First-principles data

Task: estimate the CHGNet 0.3.0 (machine-learned potential) result for HfMoZrWO₈ [P2, #3].
Answer: unit cell volume 170.4 Å³, number of atoms in the cell 12 and volume per atom 14.20 Å³

Task: estimate the r2SCAN meta-GGA result for Re3BC [Cmcm].
Answer: cell volume V 222.4 Å³, number of formula units Z 4 and volume per atom 11.12 Å³

Q: What does MACE-MPA-0 (machine-learned potential) give for SiC [Imm2, #44] (remark: doubtful: it relaxed to a cell whose proportions differ from the given one's by over 8%)?
A: The unit-cell volume (Z = 10) is 220.9 Å³ and the volume per atom is 11.04 Å³.

Q: What does DFT (PBE) give for spinel Co₃S₄?
A: The unit-cell volume is 801.2 Å³ and the number of formula units Z is 8.

Q: What does DFT-LDA give for VNiGe2Si2 [F222]?
A: The volume of the conventional unit cell is 316.8 Å³ and the number of formula units Z is 4.

Q: What does r2SCAN+rVV10 give for GeSn₃O₄ [Cm, #8]?
A: The unit cell volume is 269.0 Å³, the number of formula units Z is 2 and the volume per atom is 16.82 Å³.

Q: What does r2SCAN+D3(BJ)-ATM give for ScInGaAl3P6 [P3]?
A: The cell volume V is 264.1 Å³ and the number of formula units Z is 1.

Q: What does TM give for Rh2LiSi2 [P4/mbm]?
A: The cell volume V (10 atoms) is 132.9 Å³.

Task: estimate the r2SCAN meta-GGA result for CuTaF₆ [P312, #149].
Answer: volume of the unit cell (8 atoms) 109.3 Å³

Task: estimate the PET-MAD-S 1.6 (machine-learned potential) result for LaYO₃ [Imma, #74].
Answer: cell volume 309.7 Å³, number of formula units Z 4 and volume per atom 15.48 Å³

Task: estimate the DFT (PBEsol) result for Al₄GaP₃As₂ [Cm, #8].
Answer: unit cell volume 426.6 Å³ and number of formula units Z 2

Task: estimate the HSE06 hybrid DFT result for RhPt2Sn [P4/mmm].
Answer: unit cell volume (Z = 1) 62.65 Å³

Task: estimate the r2SCAN meta-GGA result for La2ScTiO6 [I4/m].
Answer: unit cell volume 254.2 Å³ and number of atoms in the cell 20

Task: estimate the r2SCAN meta-GGA result for Sr₂Co₁₂P₇ [P-6, #174].
Answer: unit-cell volume (Z = 1) 258.9 Å³

Q: What does r2SCAN meta-GGA give for BeHgSiSe₄ [I-4, #82]?
A: The volume of the conventional unit cell is 331.2 Å³ and the number of atoms in the cell is 14.

Task: estimate the PET-OMat-S (machine-learned potential) result for RbAgZnS₂ [C2/c, #15].
Answer: conventional cell volume (Z = 4) 493.2 Å³

Q: What does MACE-MPA-0 (machine-learned potential) give for FeRh₂In [P4/mmm, #123]?
A: The unit-cell volume is 61.49 Å³ and the number of formula units Z is 1.

Q: What does r2SCAN meta-GGA give for Sr₂AlSi₃ [Imm2, #44]?
A: The volume of the conventional unit cell is 281.4 Å³ and the number of formula units Z is 2.

Task: estimate the SevenNet-l3i5 (machine-learned potential) result for Ag2Au2SnPbO4 [C2].
Answer: unit cell volume (20 atoms) 355.2 Å³ and volume per atom 17.76 Å³

Task: estimate the r2SCAN meta-GGA result for SrCa₂F₆ [P-3m1, #164].
Answer: conventional cell volume 128.9 Å³ and number of atoms in the cell 9

Task: estimate the SevenNet-l3i5 (machine-learned potential) result for LiNaBi₂Te₄ [P2/m, #10].
Answer: volume of the unit cell (8 atoms) 256.0 Å³

Q: What does r2SCAN meta-GGA give for Cr₂₃C₆ [Fm-3m, #225]?
A: The volume of the conventional unit cell (Z = 4) is 1231 Å³.

Task: estimate the SevenNet-0 (machine-learned potential) result for Ni₃Fe [I4/mmm, #139].
Answer: unit cell volume 88.25 Å³ and number of formula units Z 2

Q: What does mBEEF give for Ba₂CaRuO₆ [I4/m, #87] (remark: not the ground state)?
A: The volume of the conventional unit cell (20 atoms) is 296.4 Å³.

Task: estimate the r2SCAN+rVV10 result for S₄N₂ [P4₂nm, #102].
Answer: unit cell volume 465.6 Å³ and number of atoms in the cell 24

Q: What does r2SCAN meta-GGA give for Ti₂NbGe₂ [P4/mbm, #127]?
A: The unit cell volume (Z = 2) is 161.6 Å³.

Task: estimate the r2SCAN meta-GGA result for Rb₂MoO₃F₂ [Pm, #6].
Answer: conventional cell volume (8 atoms) 158.2 Å³

Task: estimate the r2SCAN meta-GGA result for beta-quartz GeO2 [P6222].
Answer: unit cell volume 147.8 Å³, number of atoms in the cell 9 and volume per atom 16.42 Å³

Task: estimate the DFT (PBEsol) result for HoTl₃ [Pm-3m, #221].
Answer: volume of the conventional unit cell (Z = 1) 103.7 Å³

Task: estimate the r2SCAN meta-GGA result for Al₂CO [I-42d, #122].
Answer: volume of the unit cell 178.3 Å³ and number of atoms in the cell 16

Task: estimate the HSE03 result for Sr₅CaAg₄Hg₂ [C2/m, #12].
Answer: cell volume V 737.0 Å³ and number of atoms in the cell 24

Q: What does DFT (PBE) give for Al₂SeS [Pmn2₁, #31]?
A: The volume of the conventional unit cell is 203.1 Å³ and the number of formula units Z is 2.